* AgNa2O4P [I-4]: r²SCAN unit cell volume 219.4 Å³, number of atoms in the cell 16, volume per atom 13.71 Å³
* InNbO3 [P4mm]: r²SCAN (remark: doubtful: it relaxed to a cell whose proportions differ from the given one's by over 8%) unit cell volume 78.15 Å³, number of formula units Z 1, volume per atom 15.63 Å³
* Br3Cu2Na [Cmcm]: r²SCAN unit cell volume 625.1 Å³, number of formula units Z 4
* BaHfO6SrTi [P4/nmm]: CHGNet 0.3.0 (machine-learned potential) unit cell volume 273.2 Å³, number of formula units Z 2, volume per atom 13.66 Å³
* Sr2ZrTiO6 [Fm-3m]: GGA-PBEsol unit cell volume 515.0 Å³, number of formula units Z 4
* Au4In2Rb [I4/mcm]: r²SCAN unit cell volume (Z = 4) 667.6 Å³, volume per atom 23.84 Å³
* Ra4CuO5 [Cmcm]: r2SCAN+rVV10 unit cell volume (40 atoms) 833.2 Å³
* AgC2LaO6 [Pmc21]: HSE unit cell volume (Z = 2) 252.2 Å³
* Ba2CoMoO6 [Fm-3m]: r2SCAN+U unit cell volume (Z = 4) 532.4 Å³
* AgSSe [Pmn21]: GGA-PBEsol unit cell volume (Z = 2) 125.3 Å³
* Pd2ScSi [Cmcm]: r²SCAN unit cell volume 254.2 Å³, number of formula units Z 4, volume per atom 15.89 Å³
* PdSn2 [Pnnm]: HISS+SOC unit cell volume (6 atoms) 132.9 Å³, volume per atom 22.15 Å³
* Al3NbO6 [P1]: r²SCAN unit cell volume (Z = 6) 593.4 Å³, volume per atom 9.890 Å³
* CdN2Si [I-42d]: PET-MAD-S 1.6+D3(BJ) (machine-learned potential) unit cell volume (Z = 4) 186.1 Å³, volume per atom 11.63 Å³
* NaO2Tb [I41/amd]: r²SCAN unit cell volume (Z = 4) 220.2 Å³
* Ag2CuTaTe4 [P-42m]: r2SCAN+rVV10 unit cell volume 237.6 Å³, number of formula units Z 1
* WMo [Cmme]: MACE-MPA-0 (machine-learned potential) unit cell volume 126.9 Å³, number of atoms in the cell 8
* beta-Ga2O3 [C2/m]: GGA-PBEsol unit cell volume 211.6 Å³, number of formula units Z 4
* GeSi5N8 [I-4]: PET-MAD-S 1.6 (machine-learned potential) unit cell volume 274.8 Å³, number of formula units Z 2
* GaSiY2 [P21/m]: r²SCAN unit cell volume (8 atoms) 182.3 Å³
* Al3CuPt4 [P2/m]: HSE unit cell volume 112.9 Å³, number of atoms in the cell 8, volume per atom 14.11 Å³
* Al2Ga3In2P7 [R3m]: GGA-PBEsol unit cell volume (hexagonal axes) 909.5 Å³, number of atoms in the cell 42
* ordered Ga0.5In0.5N [P-3m1]: rev-vdW-DF2 unit cell volume 106.5 Å³, number of atoms in the cell 8
* SrY2CrN4 [Cmcm]: r²SCAN unit cell volume 472.6 Å³, number of atoms in the cell 32, volume per atom 14.77 Å³
* Ca2Cu3Sn [R-3m]: r²SCAN unit cell volume (hexagonal axes) 345.9 Å³, number of formula units Z 3, volume per atom 19.22 Å³
* Al2O6PbZr [R32]: SevenNet-l3i5 (machine-learned potential) unit cell volume (hexagonal axes, 30 atoms) 321.2 Å³
* SmRh2 [Fd-3m]: r²SCAN unit cell volume (24 atoms) 431.5 Å³, volume per atom 17.98 Å³
* Ti2Rh3Pd3 [Pmmm]: r²SCAN unit cell volume 114.6 Å³, number of atoms in the cell 8
* Li2RhSb [F-43m]: HSEsol unit cell volume (Z = 4) 231.9 Å³, volume per atom 14.50 Å³
* Cd3S2Se2Zn [P3m1]: Stillinger-Weber (force field) unit cell volume 198.9 Å³, number of formula units Z 1, volume per atom 24.86 Å³
* Al2InSbSr [P3m1]: GGA-PBEsol unit cell volume 137.6 Å³, number of formula units Z 1
* beta-Ge3N4: GGA-PBEsol unit cell volume 173.0 Å³, number of formula units Z 2